Simulation summary

compound & symmetry & case & functional & remark & result \\
\hline
YCrAl11 & C2/m & - & DFT (r2SCAN) & - & net magnetic moment μ 0.00 Bohr magnetons per atom \\
Hf2Nb2Au & I4/mmm & - & DFT (r2SCAN) & - & average interband contribution to Im(ε) in the 800–2500 nm range 49 \\
Fe2MnGeN(100) surface & I4/mcm & film thickness 7.7 Å & hybrid DFT (HSE06) & not the ground state & calculated band gap 0.00 eV \\
GaBr2I & C2/m & - & HSE06+D3 & - & mean atomic volume 31.6 A^3/atom \\
Ba2HgBiAs & Cmc21 & - & hybrid DFT (HSE06) & - & calculated band gap 0.06 eV \\
Ti3Pt4 & I4/mmm & - & DFT-LDA & doubtful: it includes the strain energy of another functional's geometry & formation energy per atom -0.83 eV/atom \\
Sr2Ca3Bi2O2 & P-4m2 & - & hybrid DFT (HSE06) & doubtful: it includes the strain energy of another functional's geometry & excess enthalpy over a mechanical mixture of P4/mmm Sr5Bi2O2 and P4/mmm Ca5Bi2O2 9.672 meV/atom \\
monoclinic zinc tungstate & - & - & diffusion Monte Carlo on cohesion (with LDA's fixed nodes) & - & DMC cohesive energy 5.39 eV/atom \\
Ga4SnSb2Se & I-42m & - & G₀W₀@HSE06 with spin-orbit coupling & - & signed inversion gap at the G0W0 level (negative when bands are inverted) 0.65 eV; energy margin of the topological classification (G0W0) 0.65 eV \\
Sn6SbSe3S2 & C2/m & - & r2SCAN+rVV10 & - & formation energy per atom -0.33 eV/atom \\
Au2CdPbS4 & Pmn21 & - & TPSSh & - & calculated minimum vertical band gap 0.940 eV \\
Ga2Te2Se & Cc & at 300 K & r2SCAN+rVV10 & - & frequency ω at which the normalized cumulative κ_L of 100 nm grains reaches 50% 37 cm-1; frequency ω at which the normalized cumulative κ_L of 100 nm grains reaches 90% 84 cm-1 \\
Bi3O4Cl & C2/c & - & r2SCAN+D4 & - & formation energy per atom -1.40 eV/atom \\
Fe6NiRh5 & Immm & - & DFT (r2SCAN) & - & unscreened plasma frequency 4.89 eV; square root of the mean-square Fermi velocity 3.82 ×10⁵ m/s; ρλ 12.9 ×10⁻¹⁶ Ω m²; ħω_p,min 4.76 eV; maximum plasma energy ħω_p 5.14 eV; ρλ product along the best axis 9.76 ×10⁻¹⁶ Ω m² \\
Y3Ir2 & P-3m1 & - & DFT (r2SCAN) & - & spectral reflectance R(λ) at 450 nm 49 %; spectral reflectance R(λ) at 550 nm 51 %; spectral reflectance R(λ) at 633 nm 48 %; spectral reflectance R(λ) at 650 nm 48 % \\
distorted perovskite strontium hafnium sulfide & - & - & r2SCAN+SOC & - & S_undoped(900 K) with DOS scattering -427 μV/K \\
Hf4Se & Pm-3m & - & MACE-MPA-0 (machine-learned potential) & - & incompressibility 123 GPa \\
hexagonal WS2 (0001) with a hexagonal ScB2 (0001) overlayer & - & - & r2SCAN+rVV10 & - & shortest distance across the interface 2.59 angstrom; dipole-induced potential shift at the interface -0.43 eV \\
MgBeSnPbAs4 & C2 & I-4-ordered & DFT (PBEsol) & - & lattice constant a 8.194 angstrom; b 11.99 angstrom; c 5.800 angstrom; crystal density 5.423 g/cm³; ⟨d_NN⟩ 2.411 angstrom \\
R-3m Bi3Se4(0001) on I-42d AgGaTe2(101) & - & - & r2SCAN+rVV10 & - & shortest distance across the interface 2.82 angstrom; dipole-induced potential shift at the interface -0.09 eV \\
Sc2O3 (scandia) & R-3c & (01-12) surface & DFT (r2SCAN) & - & surface ionization potential 5.59 eV \\
hexagonal CdS (11-20) with a rhombohedral Bi2Te2Se (0001) overlayer, lattice match 3 & - & - & r2SCAN+rVV10 & - & work of separation W_sep 0.222 J m⁻²; shortest distance across the interface 3.47 angstrom; dipole-induced potential shift at the interface -0.222 eV \\
Ba3Cr2PuO9 & P-3m1 & - & r2SCAN+U & - & in-plane (ab) hole effective mass 3.7 m₀; effective hole mass along the crystallographic c axis 5.6 m₀ \\
LaCrGe3 & P63/mmc & neutral Ge vacancy, Ge-rich & DFT (r2SCAN) & - & ΔE_f 0.66 eV \\
ordered Hf0.5Ti0.5Ir3(110) surface & P4/mmm & - & DFT (r2SCAN) & - & vacuum work function 4.50 eV \\
Hf4SnC3 & P63/mmc & - & DFT (r2SCAN) & - & Im ε_inter at ħω = 3 eV 13; Im ε_inter at ħω = 5 eV 9.5 \\
rhombohedral LAO & - & europium on the lanthanum site, 1/8 substitution & DFT (PBEsol) & - & lattice constant a 5.346 angstrom; c 13.02 angstrom; ⟨d_NN⟩ (dopant site, 12-fold coordination) 2.658 angstrom; relative change in mean atomic volume -0.487 % \\
AlHf deposited on Al2O3 & - & - & r2SCAN with HSE06 band edges & a learned potential made the glass; doubtful & hole barrier height 4.619 eV \\
LaIrSn2 & Cmcm & - & DFT (r2SCAN) & - & worst-axis resistivity scaling figure of merit ρ_0 × λ 28.8 ×10⁻¹⁶ Ω m² \\
ScRuSbO6 & P42nm & at 600 K & DFT (r2SCAN) & - & phonon thermal conductivity along the a axis 9.5 W/m-K; κ_ph ∥ b 9.5 W/m-K; lattice thermal conductivity along [001] 12 W/m-K \\
V2FeRu3 & P4/mmm & - & DFT (r2SCAN) & metallic, and in good metals electrons carry most of the heat & ratio of bulk to shear moduli (K/G) 2.25; longitudinal speed of sound 6.41 km s⁻¹; transverse sound velocity 3.38 km s⁻¹; Debye sound velocity v_D 3.78 km s⁻¹; θ_Debye 475 K; minimal lattice thermal conductivity (k_min) 1.3 W/m-K \\
Cu3Sn & Pm-3m & - & DFT (r2SCAN) & - & electric field gradient (EFG) V_zz at copper nuclei -2.46 ×10²¹ V/m²; asymmetry parameter of the electric field gradient at Cu 0.00; abs(C_Q) for Cu 13.1 MHz; highest nuclear quadrupole resonance frequency of copper 6.54 MHz; electric field gradient (EFG) V_zz at tin nuclei 0.00 ×10²¹ V/m² \\